First-principles data

formula & space group & case & functional & remark & result \\
\hline
MgZr$_{2}$Mo & P4/mmm & +2.25% uniaxial strain along [001] & MN12-SX & - & calculated electronic band gap 0.00 eV \\
AlTeBr & Pnnm & - & r2SCAN+rVV10 & - & calculated electronic band gap 3.25 eV \\
Na$_{14}$Mg$_{2}$Te$_{9}$ & P$\bar{3}$ & Ca$_{Na}$, site 6g at 0.02 0.35 0.09, in the growth that favours it most & r2SCAN+rVV10 with HSE06 band edges & - & E$_{form}$ (E$_{F}$ at midgap) 0.14 eV \\
MgZrO$_{3}$ (magnesium zirconate) & R$\bar{3}$ & - & EV93 & - & calculated electronic band gap 4.89 eV \\
RbInTe$_{2}$ & I4/mcm & - & r2SCAN + spin-orbit coupling & - & Seebeck coefficient at zero doping and T = 600 K -580 uV/K; Seebeck coefficient at zero doping and T = 900 K -408 uV/K \\
LaAgAl$_{3}$ & I4mm & - & r2SCAN & - & V$_{zz}$(La) 5.92 ×10²¹ V/m²; EFG asymmetry (La) 0.00; magnitude of the La quadrupole coupling constant 29.5 MHz; La NQR frequency ν$_{NQR}$ (highest line) 6.32 MHz; V$_{zz}$(Ag) -1.08 ×10²¹ V/m²; EFG asymmetry (Ag) 0.00 \\
ScSb$_{3}$Te$_{6}$ & R$\bar{3}$m & - & r2SCAN+rVV10 and r2SCAN & - & position of the strongest infrared absorption band 79 cm^-1; integrated intensity of the strongest infrared absorption band 1231 km/mol; sum of infrared (IR) band intensities 5026 km/mol; highest infrared-active longitudinal optical mode frequency 205 cm^-1 \\
C18H12Dy2O14 & P-1 & - & r2SCAN+rVV10 & - & C45 -3.3 GPa; C46 0.1 GPa; C56 -1.4 GPa \\
CrIr$_{3}$ & Pm$\bar{3}$m & -0.75% uniaxial strain along [111] & WC & - & total magnetic moment per atom 0.28 μB/atom \\
Tl$_{3}$Sc$_{3}$NpSe$_{8}$ & R$\bar{3}$m & - & r2SCAN+rVV10 & - & V$_{zz}$(Tl) -7.21 ×10²¹ V/m²; EFG asymmetry (Tl) 0.14; V$_{zz}$(Sc) -0.21 ×10²¹ V/m²; EFG asymmetry (Sc) 0.43; magnitude of the Sc quadrupole coupling constant 1.11 MHz; Sc NQR frequency ν$_{NQR}$ (highest line) 0.233 MHz \\
NiTe$_{2}$O$_{5}$ & Pnma & - & r2SCAN+U & - & m$_{h}$* (∥ b) 2.1 m_0; a-axis hole effective mass 2.2 m_0 \\
Sc3Mg & P63/mmc & - & r2SCAN & - & imaginary part of the dielectric constant due to interband transitions at 0.5 eV 46; imaginary part of the dielectric constant due to interband transitions at 0.75 eV 42; imaginary part of the dielectric constant due to interband transitions at 1 eV 34; imaginary part of the dielectric constant due to interband transitions at 1.25 eV 22; imaginary part of the dielectric constant due to interband transitions at 1.5 eV 17; imaginary part of the dielectric constant due to interband transitions at 2 eV 14 \\
Ca$_{2}$MgInO & P4/mmm & - & PBEsol & doubtful: the cell and its end members may not have kept one structure & energy of mixing ΔE$_{mix}$ (reference states: Ca$_{3}$InO and Mg$_{3}$InO, both in space group Pm$\bar{3}$m) -23.55 meV per atom \\
Zr$_{3}$RhIr$_{2}$Al$_{3}$ & P$\bar{6}$2m & - & r2SCAN & - & density of states at the Fermi energy including spin-orbit interaction 0.45 per eV per atom; E$_{coh}$ (SOC) 6.05 eV/atom \\
Pt$_{2}$ZrSi & Cmcm & - & r2SCAN & - & average interband contribution to Im(ε) in the 800–2500 nm range 15 \\
C$_{6}$H$_{13}$O$_{3}$P & P2$_{1}$/m & - & r2SCAN+rVV10 & - & energy above the convex hull 32 meV per atom; cohesion energy 4.41 eV/atom; density 1.45 g/cm^3 \\
Sr$_{2}$InBi$_{5}$ & I4/mmm & - & r2SCAN+rVV10 & - & real part of the dielectric constant at a wavelength of 633 nm -20; dielectric loss factor ε″ at 633 nm wavelength 16 \\
Nb$_{3}$Ru & Pm$\bar{3}$n & - & MS2 & - & V/N 16.8 Å³ per atom \\
Cd$_{x}$Zn$_{1-x}$S (x = 0.104) & P6$_{3}$mc & chemically disordered alloy & r2SCAN+rVV10 & - & avg. NN spacing (Cd–S) 2.50 angstrom; avg. NN spacing (Zn–S) 2.33 angstrom \\
calcium-ferrite-type CaGa2O4 & Pnma & - & HSE06 & - & calculated electronic band gap 5.08 eV \\
Na$_{4}$Li$_{5}$Mg$_{6}$GaSb$_{8}$O$_{32}$ & I$\bar{4}$ & - & r2SCAN & - & compression modulus 106 GPa \\
Ba6Ga2O & P21/c & (10-1) surface, ending in Ba over Ba and Ba & r2SCAN & - & mean of the two principal surface stresses (tension positive) 0.8 N/m \\
(100) InSbS surface & C2/m & outermost layer S, subsurface Sb & r2SCAN+rVV10 & - & S surface-atom displacement along the outward normal, referenced to the slab center 0.00 angstrom \\
V5GaAl2 & I4/mmm & - & r2SCAN & - & bulk resistivity times mean free path along the axis where the product is largest 14.9 ×10⁻¹⁶ Ω m² \\
Ti$_{4}$Sb$_{2}$N & I4/mmm & - & r2SCAN & - & free-carrier plasma frequency 2.45 eV; √⟨v_F²⟩ 2.49 ×10⁵ m/s; ρ$_{0}$ × λ 21.8 ×10⁻¹⁶ Ω m²; ħω_p,min 1.66 eV; maximum Drude plasma frequency 2.76 eV; ρ × λ (best axis) 17.3 ×10⁻¹⁶ Ω m² \\
Sr$_{2}$Cu$_{4}$GaSn$_{3}$ & P$\bar{4}$m2 & - & r2SCAN & - & reflectance (λ = 450 nm) 37 %; reflectance (λ = 550 nm) 57 %; reflectance (λ = 633 nm) 65 %; reflectance (λ = 650 nm) 66 % \\
Ba$_{8}$Pd$_{2}$PtIn & P2/m & - & r2SCAN & - & In 5s electron count per atom (filled states) 1.8; occupied In 5s band centre relative to E$_{F}$ -5.11 eV; In 5p electron count per atom (filled states) 3.2; occupied In 5p band centre relative to E$_{F}$ -0.81 eV \\
Ag$_{6}$IrF$_{12}$ & R$\bar{3}$ & - & r2SCAN & - & bulk resistivity times mean free path along the axis where the product is largest 151 ×10⁻¹⁶ Ω m²; transport spin polarization -100 % \\
Cs$_{2}$RbTiCl$_{6}$ & C2/m & - & r2SCAN+U+rVV10 & - & V$_{zz}$(Cs) -3.34 ×10²¹ V/m²; EFG asymmetry (Cs) 0.22; magnitude of the Cs quadrupole coupling constant 0.277 MHz; Cs NQR frequency ν$_{NQR}$ (highest line) 0.059 MHz; V$_{zz}$(Rb) 0.50 ×10²¹ V/m²; EFG asymmetry (Rb) 0.38 \\
NaTlCuCl$_{6}$ & C2 & - & r2SCAN+U+rVV10 & - & total magnetic moment per atom 0.00 μB/atom \\
Hf$_{4}$BCS$_{2}$ & P2/m & - & r2SCAN & - & density of states at the Fermi energy including spin-orbit interaction 0.29 per eV per atom; E$_{coh}$ (SOC) 6.82 eV/atom \\
Au$_{3}$In$_{2}$Ga & C2/c & - & r2SCAN & - & NN Au–Ga separation 2.59 angstrom; NN Au–In separation 2.81 angstrom \\